{"compound": "ordered Hf₀.₂₅Zr₀.₇₅SiSe", "space_group": "I4mm", "method": "r²SCAN", "cell volume [Å³]": 456.3, "number of atoms in the cell": 24}
{"compound": "Bi2TaO5", "space_group": "P-1", "method": "r2SCAN+rVV10", "cell volume (Z = 8) [Å³]": 969.6}
{"compound": "Ni₂PtCo₅", "space_group": "Cm", "method": "GGA-PBEsol", "cell volume [Å³]": 178.1, "number of atoms in the cell": 16}
{"compound": "Pt3Cu", "space_group": "Cmmm", "method": "SOGGA", "cell volume (Z = 2) [Å³]": 112.4, "volume per atom [Å³]": 14.05}
{"compound": "Al₅GaN₆", "space_group": "P3m1", "method": "PET-OMat-S+D3(BJ) (machine-learned potential)", "cell volume [Å³]": 127.3, "number of formula units Z": 1}
{"compound": "RhGe₁₃Si₁₇P", "space_group": "Pm", "method": "r²SCAN", "cell volume [Å³]": 669.1, "number of formula units Z": 1, "volume per atom [Å³]": 20.91}
{"compound": "Cs3NbAl2B3", "space_group": "P-62m", "method": "GGA-PBE", "cell volume [Å³]": 230.2, "number of atoms in the cell": 9}
{"compound": "ordered Cd₀.₅Hg₀.₅S", "space_group": "R3m", "method": "GGA-PBEsol", "cell volume (hexagonal axes, 12 atoms) [Å³]": 300.3, "volume per atom [Å³]": 25.02}
{"compound": "MoSe2", "space_group": "P31m", "method": "r2SCAN+rVV10", "cell volume [Å³]": 189.8, "number of formula units Z": 3}
{"compound": "FeNbB₂", "space_group": "Pnma", "method": "r²SCAN", "cell volume (16 atoms) [Å³]": 161.6, "volume per atom [Å³]": 10.10}
{"compound": "RhRuTa₂", "space_group": "Fm3̄m", "method": "PET-OMAD-S (machine-learned potential)", "cell volume (Z = 4) [Å³]": 248.9}
{"compound": "Cr₂KF₅", "space_group": "P2₁/m", "method": "r2SCAN+U+rVV10", "cell volume [Å³]": 232.2, "number of formula units Z": 2, "volume per atom [Å³]": 14.51}